First-principles data

| crystal | symmetry | case | method | remark | result |
|---|---|---|---|---|---|
| CoSi2 (cobalt disilicide) | Cmce | - | r2SCAN | - | elastic constant C11 336 GPa; elastic constant C12 131 GPa; elastic constant C13 130 GPa; elastic constant C22 339 GPa; elastic constant C23 125 GPa; elastic constant C33 339 GPa |
| Cs2MnTiSe4 | Fddd | - | r²SCAN+rVV10 | - | vibrational Helmholtz free energy at 50 K 22 meV/atom; vibrational Helmholtz free energy at 100 K 14 meV/atom; vibrational Helmholtz free energy at 200 K -16 meV/atom; vibrational Helmholtz free energy at 298 K -56 meV/atom; vibrational Helmholtz free energy at 600 K -225 meV/atom; vibrational Helmholtz free energy at 1000 K -508 meV/atom |
| C10H9BrClNO2 | P21 | - | rVV10 | doubtful | directionally averaged hole effective mass (harmonic mean) 3.584 m₀ |
| CdHg5Te6 | P1 | copper-on-mercury substitution (site 3 of 5), site fraction 1/10 | PBEsol | - | substitutional energy 0.51 eV |